DFT results

Calculations on orthorhombic Y$_3$NbO$_7$ (Cmcm) (+0.8% equibiaxial strain in (001)) with DFT (r2SCAN) yield a harmonic mean of the directional hole effective masses of 2.013 m_0, a ΔE vs. the undeformed cell of 1.491 meV per atom and a mean in-plane stress (negative in compression) of 2.254 GPa.
Calculations on Cu2AlInO4 (R-3m) with hybrid DFT (HSE06) (remark: doubtful: two programs disagree under PBEsol) yield a harmonic mean of the directional hole effective masses of 3.045 m_0.
With GLLB-SC, we obtain for hexagonal ZnSnSSe (P6$_3$mc) (-0.5% equibiaxial strain in (0001)) a harmonic mean of the directional hole effective masses of 0.644 m_0.
With GLLB-SC, we obtain for Cd2HgZnSe2S2 (Pmm2) a harmonic mean of the directional hole effective masses of 0.262 m_0.
With GLLB-SC, we obtain for alpha-B$_2$O$_3$ (remark: doubtful) a harmonic mean of the directional hole effective masses of 4.440 m_0.
Calculations on trigonal CsNaMg$_2$Sb$_2$ (P-3m1) with LAK yield a harmonic mean of the directional hole effective masses of 0.666 m_0.
With BEEF-vdW, we obtain for trigonal Sr$_3$Mg$_2$Li$_2$As$_4$ (P-3m1) a harmonic mean of the directional hole effective masses of 0.310 m_0.
With DFT (r2SCAN), we obtain for orthorhombic SrCaSn$_2$O$_6$ (Amm2) (remark: doubtful) a harmonic mean of the directional hole effective masses of 3.290 m_0.
Calculations on ZnTlN3O6 (R3) with DFT (r2SCAN) (remark: doubtful) yield a harmonic mean of the directional hole effective masses of 1.549 m_0.
Calculations on tetragonal Ca$_2$MoWO$_8$ (I-4) (superlattice with a 1 + 1 repeat) with AM05 (remark: doubtful) yield a harmonic mean of the directional hole effective masses of 2.141 m_0.
With DFT (r2SCAN), we obtain for orthorhombic Pb$_4$SnSe$_2$Te$_3$ (Imm2) (remark: doubtful) a harmonic mean of the directional hole effective masses of 0.110 m_0.
With DFT (r2SCAN), we obtain for monoclinic BaCaPdO$_3$ (C2/c) (remark: doubtful) a harmonic mean of the directional hole effective masses of 1.986 m_0.
Calculations on trigonal SrNiSO$_6$ (P312) with MS1 yield a harmonic mean of the directional hole effective masses of 2.800 m_0.
Calculations on AlNbO4 (P2/c) with DFT (PBEsol) (remark: doubtful) yield a harmonic mean of the directional hole effective masses of 2.069 m_0.
With DFT (r2SCAN), we obtain for rhombohedral GaAl$_3$P$_3$Sb (R3m) a harmonic mean of the directional hole effective masses of 0.276 m_0.
Calculations on rhombohedral Ge$_6$SnSe$_8$ (R-3) (+2.4% [1-100]/[0001] shear strain) with r²SCAN+rVV10 (remark: doubtful) yield a harmonic mean of the directional hole effective masses of 0.902 m_0.